Simulation summary

Na2PbGeTeSe3 (space group Cm) was studied in DFT-r2SCAN, where its volume of the unit cell equals 433.2 Å³ and its number of formula units Z equals 2. Within r2SCAN+D4, pilsenite (Bi4Te3) is found to have a cell volume V (hexagonal axes, Z = 3) of 734.4 Å³ and a volume per atom of 34.97 Å³. Within r2SCAN+D4, BiOI (space group C2/m) is found to have a conventional cell volume of 328.1 Å³, a number of atoms in the cell of 12 and a volume per atom of 27.34 Å³. Within DFT-HSE06, MgPtBr4 (space group P-42c) is found to have a unit cell volume of 368.4 Å³ and a number of atoms in the cell of 12. CaBe2Ge2-type UCo2P2 was studied in DFT-PBEsol, where its unit cell volume equals 133.4 Å³ and its number of formula units Z equals 2. In2AlN3 (space group I-4m2) was studied in DFT-PBEsol, where its conventional cell volume (Z = 2) equals 162.9 Å³. Ca4ZnAg (space group I422) was studied in DFT-r2SCAN, where its unit cell volume (Z = 2) equals 372.7 Å³. Within AM05, TiO2 (space group P3221) is found to have a unit cell volume (9 atoms) of 178.0 Å³. Within DFT-r2SCAN, KIn3P2Te2 (space group P-4m2) is found to have a cell volume (8 atoms) of 269.1 Å³. Within r2SCAN-L, rock-salt TaC is found to have a unit cell volume of 89.61 Å³, a number of formula units Z of 4 and a volume per atom of 11.20 Å³. Hf4InSnN2 (space group P-6m2) was studied in r2SCAN+SOC, where its volume of the unit cell (Z = 1) equals 133.0 Å³. Within DFT-r2SCAN, SrNiIr2Ga4 (space group R-3m) is found to have a unit-cell volume (hexagonal axes, Z = 3) of 419.5 Å³. Within DFT-PBE, GaAl2Sb3 (space group P3m1) is found to have a cell volume V of 181.7 Å³ and a number of atoms in the cell of 6. Be(OH)F (space group R3) was studied in r2SCAN+rVV10, where its cell volume (hexagonal axes) equals 337.0 Å³ and its number of formula units Z equals 9. TaSi4GeC4 (space group Cm) was studied in DFT-r2SCAN, where its cell volume (Z = 2) equals 252.6 Å³ and its volume per atom equals 12.63 Å³. Within DFT-r2SCAN, NiPt5 (space group P4/mmm) is found to have a cell volume of 87.60 Å³ and a number of formula units Z of 1. Within DFT-PBE, Mo4FeCoB4 (space group P4/m) is found to have a unit-cell volume (Z = 1) of 104.1 Å³ and a volume per atom of 10.41 Å³. Within r2SCANh, Be8Sn7CAs12P4 (space group P1) is found to have a unit cell volume (Z = 1) of 656.3 Å³. HfZr2CN2 (space group I4mm) was studied in DFT-PBEsol, where its conventional cell volume equals 143.7 Å³ and its number of formula units Z equals 2. Within r2SCAN+U, Ba4CaMn2MoO12 (space group R3m) is found to have a cell volume (hexagonal axes) of 863.4 Å³ and a number of formula units Z of 3. Within PET-OMat-S (machine-learned potential), Pb2SeTe (space group P4/mmm) is found to have a volume of the unit cell of 131.5 Å³ and a number of atoms in the cell of 4. Within PET-OMat-S (machine-learned potential), CaZn2P2 (space group P-3m1) is found to have a unit-cell volume (Z = 1) of 96.99 Å³. InNaO (space group P4/mmm) was studied in DFT-PBE, where its unit cell volume (3 atoms) equals 52.30 Å³ and its volume per atom equals 17.43 Å³. Within DFT-r2SCAN, MgSc3GeN5 (space group P-1) is found to have a unit cell volume of 444.4 Å³ and a number of atoms in the cell of 40.